DFT results

triclinic RbCd<sub>2</sub>PuCl<sub>8</sub> in P-1, No. 2 | DFT-HSE06 | computed energy band gap: 3.63 eV
orthorhombic Zn<sub>4</sub>SSe<sub>2</sub>Te in Pmm2, No. 25, strained +2.4% in shear between [100] and [010] | Stillinger-Weber (force field) (remark: without LO-TO splitting) | ω<sub>max</sub>(Γ): 428 1/cm
rhombohedral ZrNb<sub>3</sub>Fe<sub>8</sub> in R3m, No. 160 | DFT-r2SCAN (remark: metallic, and in good metals electrons carry most of the heat) | B/G ratio: 1.76 | longitudinal wave velocity: 5.90 km/s | shear wave velocity: 3.35 km/s | average acoustic velocity: 3.73 km/s | θ<sub>D</sub>: 461 K | amorphous limit of the lattice thermal conductivity: 1.2 W/(m K)
orthorhombic LaOF in Pnma, No. 62 | DFT-r2SCAN | linear pressure coefficient of E<sub>g</sub>: 21.2 meV/GPa | computed volume deformation potential of the band gap a<sub>V</sub>: -2.63 eV | computed V(∂E<sub>g</sub>^dir/∂V): -2.64 eV | K: 124 GPa
stannite Cu<sub>2</sub>ZnSiTe<sub>4</sub>, (110) surface plane, Cu<sub>2</sub>Te<sub>2</sub>-terminated, with ZnSiTe<sub>2</sub> beneath | r2SCAN+rVV10 | work function Φ: 5.29 eV
CuAg2C3N3S3 in Cm, +3.6% biaxial strain in the (001) plane, other dimensions held | BEEF-vdW | computed energy band gap: 1.90 eV
triclinic C<sub>12</sub>H<sub>16</sub>N<sub>6</sub>O<sub>10</sub> in P-1, No. 2 | r2SCAN+rVV10 | B/G ratio: 2.05 | longitudinal wave velocity: 5.33 km/s | shear wave velocity: 2.90 km/s | average acoustic velocity: 3.23 km/s | θ<sub>D</sub>: 475 K | amorphous limit of the lattice thermal conductivity: 1.5 W/(m K)
NaGe3P3 in Pmc21, (010) surface, ending in NaP over Ge | DFT-r2SCAN | specific surface energy: 0.31 J/m^2